Computed values

| Crystal | Symmetry | Functional | Result |
|---|---|---|---|
| monoclinic Li5Cu2Fe5O12 | C2 | r2SCAN+U+rVV10 | average volume per atom 9.1 Å³ per atom |
| orthorhombic Au7Sb3 | Immm | DFT (r2SCAN) | absorption cross section per particle volume (C_abs/V) for a small sphere immersed in water, 400 to 700 nm 10 μm²/μm³; absorption cross section per particle volume (C_abs/V) for a small sphere immersed in water, 700 to 1350 nm 1.9 μm²/μm³ |
| tetragonal LiIrSn4 | I4/mcm | HSE06 with spin–orbit coupling | undoped a-axis Seebeck coefficient at 300 K -15 μV/K; undoped a-axis Seebeck coefficient at 600 K -23 μV/K; undoped a-axis Seebeck coefficient at 900 K -26 μV/K; intrinsic Scc(300 K) -24 μV/K; intrinsic Scc(600 K) -18 μV/K; intrinsic Scc(900 K) -9 μV/K |
| monoclinic C12H12AlCl2N | P21 | r2SCAN+rVV10 | B/G 2.29; longitudinal sound velocity 3.47 km/s; shear wave velocity 1.82 km/s; Debye sound velocity vD 2.03 km/s; characteristic Debye temperature Θ 273 K; minimum lattice thermal conductivity 0.80 W/(m·K) |